First-principles data

We ran r²SCAN with HSE06 band edges on Al3GaO6 (R-3) and found that its p-type pinning level above the valence band edge is 1.07 eV and its E_C − E_F at the n-type dopability limit is 1.59 eV.
When BaAs2O6 (C2/c) is calculated with r²SCAN with HSE06 band edges (remark: only lower bounds), the p-type pinning level above the valence band edge is 1.33 eV and the E_C − E_F at the n-type dopability limit is 0.84 eV.
When AlInN2 (Pmc2_1) is calculated with r²SCAN with HSE06 band edges, the p-type pinning level above the valence band edge is 0.06 eV and the E_C − E_F at the n-type dopability limit is -1.44 eV.
When antiperovskite SnCa3O (Pm-3m) is calculated with r²SCAN with HSE06 band edges, the p-type pinning level above the valence band edge is -1.34 eV and the E_C − E_F at the n-type dopability limit is -0.60 eV.
When HgCu2SiTe2S2 (C2) is calculated with r²SCAN with HSE06 band edges, the p-type pinning level above the valence band edge is -0.23 eV and the E_C − E_F at the n-type dopability limit is 0.63 eV.
When orthorhombic ZnCu2GeS4 is calculated with r²SCAN with HSE06 band edges, the p-type pinning level above the valence band edge is 0.19 eV and the E_C − E_F at the n-type dopability limit is 0.91 eV.
When AlPd2Hf2Sb (I-42d) is calculated with r²SCAN with HSE06 band edges, the p-type pinning level above the valence band edge is 0.39 eV and the E_C − E_F at the n-type dopability limit is -0.25 eV.
We ran r²SCAN with HSE06 band edges on rocksalt CaS and found that its p-type pinning level above the valence band edge is -0.51 eV and its E_C − E_F at the n-type dopability limit is -1.36 eV.
When HoLi3Sb2 (P-3m1) is calculated with r²SCAN with HSE06 band edges, the p-type pinning level above the valence band edge is -1.12 eV and the E_C − E_F at the n-type dopability limit is -0.56 eV.
We ran r²SCAN+rVV10 with HSE06 band edges on zinc-blende CdSe (F-43m) and found that its p-type pinning level above the valence band edge is -0.21 eV and its E_C − E_F at the n-type dopability limit is -0.91 eV.
We ran r²SCAN+rVV10 with HSE06 band edges on Rb2PtCl6 (Fm-3m) (remark: only lower bounds) and found that its p-type pinning level above the valence band edge is -0.17 eV and its E_C − E_F at the n-type dopability limit is -0.64 eV.
When CaCuN (P42/mmc) is calculated with r²SCAN with HSE06 band edges, the p-type pinning level above the valence band edge is -0.69 eV and the E_C − E_F at the n-type dopability limit is -0.80 eV.
When Ga3AlSb4 (P-43m) is calculated with r²SCAN+rVV10 with HSE06 band edges, the p-type pinning level above the valence band edge is -0.74 eV and the E_C − E_F at the n-type dopability limit is -0.12 eV.